Computed values

When MoCdRa₂O₆ in Fm3̄m is calculated with r2SCAN meta-GGA, the energy above hull (E_hull) is 0.0 meV per atom, the energy of cohesion is 5.13 eV atom⁻¹, the mass density is 8.35 g/cm3 and the SOC-corrected formation energy is -2.464 eV atom⁻¹. We ran r2SCAN meta-GGA on AlYCO in R3̄m and found that its energy above hull (E_hull) is 19 meV per atom, its energy of cohesion is 6.39 eV atom⁻¹ and its mass density is 4.47 g/cm3. We ran r2SCAN+rVV10 on CuTeSCl in P2₁/c and found that its energy above hull (E_hull) is 7 meV per atom, its energy of cohesion is 3.15 eV atom⁻¹, its mass density is 4.49 g/cm3 and its SOC-corrected formation energy is -0.395 eV atom⁻¹. When SnKSbTe₃ in P2₁/m is calculated with r2SCAN+rVV10, the energy above hull (E_hull) is 24 meV per atom, the energy of cohesion is 2.93 eV atom⁻¹, the mass density is 5.05 g/cm3 and the SOC-corrected formation energy is -0.474 eV atom⁻¹. When CsEuPSe4 in P21/m is calculated with r2SCAN+rVV10, the energy above hull (E_hull) is 0.0 meV per atom, the energy of cohesion is 3.70 eV atom⁻¹ and the mass density is 4.89 g/cm3. When C₂₆H₂₆F₂O₂Ti in C2 is calculated with r2SCAN+rVV10, the energy above hull (E_hull) is 191 meV per atom, the energy of cohesion is 5.05 eV atom⁻¹ and the mass density is 1.47 g/cm3. We ran r2SCAN+rVV10 on YPbNaBr₆ in P3̄1c and found that its energy above hull (E_hull) is 21 meV per atom, its energy of cohesion is 3.62 eV atom⁻¹, its mass density is 4.51 g/cm3 and its SOC-corrected formation energy is -1.642 eV atom⁻¹. When CaNaBr₂Cl in Cmcm is calculated with r2SCAN+rVV10, the energy above hull (E_hull) is 20 meV per atom, the energy of cohesion is 3.76 eV atom⁻¹ and the mass density is 3.17 g/cm3. When CoLiP₃O₉ in P2₁2₁2₁ is calculated with r2SCAN+U, the energy above hull (E_hull) is 0.0 meV per atom and the mass density is 3.26 g/cm3. When KB₅O₉H₂ in P2₁/c is calculated with r2SCAN meta-GGA, the energy above hull (E_hull) is 0.0 meV per atom, the energy of cohesion is 5.98 eV atom⁻¹ and the mass density is 2.13 g/cm3. We ran r2SCAN+rVV10 on PuHg₃Te₂F₆ in C2/m and found that its energy above hull (E_hull) is 0.0 meV per atom, its energy of cohesion is 3.51 eV atom⁻¹ and its mass density is 8.68 g/cm3. When CdSb in Pbca is calculated with r2SCAN+rVV10, the energy above hull (E_hull) is 0.0 meV per atom, the energy of cohesion is 2.14 eV atom⁻¹, the mass density is 6.74 g/cm3 and the SOC-corrected formation energy is -0.080 eV atom⁻¹. Measurements on it find a density of 6.92 g/cm³ (300 K) and a formation enthalpy of -14.39 kJ/mol. When TiIn₂KCl₆ in P1̄ is calculated with r2SCAN+U+rVV10, the energy above hull (E_hull) is 14 meV per atom and the mass density is 3.09 g/cm3. We ran r2SCAN meta-GGA on Ga₃PdLa₄ in Pmm2 and found that its energy above hull (E_hull) is 37 meV per atom, its energy of cohesion is 4.23 eV atom⁻¹ and its mass density is 6.63 g/cm3. We ran r2SCAN+rVV10 on HoPSe₄ in P1̄ (remark: 4f levels left out) and found that its energy above hull (E_hull) is 0.0 meV per atom and its mass density is 5.31 g/cm3. When ScY₃Na₄Te₈ in R3̄m is calculated with r2SCAN+rVV10, the energy above hull (E_hull) is 6 meV per atom, the energy of cohesion is 4.14 eV atom⁻¹, the mass density is 4.85 g/cm3 and the SOC-corrected formation energy is -1.521 eV atom⁻¹. We ran r2SCAN+rVV10 on ReO₂F₃ in P2₁/c and found that its energy above hull (E_hull) is 0.0 meV per atom, its energy of cohesion is 4.89 eV atom⁻¹, its mass density is 5.81 g/cm3 and its SOC-corrected formation energy is -2.148 eV atom⁻¹. We ran r2SCAN meta-GGA on InBiNa₂O₄ in P2/m and found that its energy above hull (E_hull) is 81 meV per atom, its energy of cohesion is 3.87 eV atom⁻¹, its mass density is 6.56 g/cm3 and its SOC-corrected formation energy is -1.538 eV atom⁻¹. We ran r2SCAN+U+rVV10 on CoBa₂Br₆ in P2₁/c and found that its energy above hull (E_hull) is 10 meV per atom and its mass density is 4.80 g/cm3. We ran r2SCAN meta-GGA on Zn₃DyP₃ in P6₃/mmc (remark: 4f levels left out) and found that its energy above hull (E_hull) is 0.0 meV per atom and its mass density is 5.56 g/cm3. When C₁₀H₁₄Cl₂N₁₀O in P2/c is calculated with r2SCAN+rVV10, the energy above hull (E_hull) is 119 meV per atom, the energy of cohesion is 4.68 eV atom⁻¹ and the mass density is 1.66 g/cm3. When AgLiSb₂Se₄ in P2/m is calculated with r2SCAN meta-GGA, the energy above hull (E_hull) is 27 meV per atom, the energy of cohesion is 2.91 eV atom⁻¹, the mass density is 5.92 g/cm3 and the SOC-corrected formation energy is -0.445 eV atom⁻¹. When RbCOF₃ in P2₁/c is calculated with r2SCAN meta-GGA, the energy above hull (E_hull) is 0.0 meV per atom, the energy of cohesion is 4.45 eV atom⁻¹ and the mass density is 3.05 g/cm3. We ran r2SCAN+rVV10 on RbGaPaBr6 in P-31c and found that its energy above hull (E_hull) is 61 meV per atom, its energy of cohesion is 3.68 eV atom⁻¹, its mass density is 4.10 g/cm3 and its SOC-corrected formation energy is -1.497 eV atom⁻¹.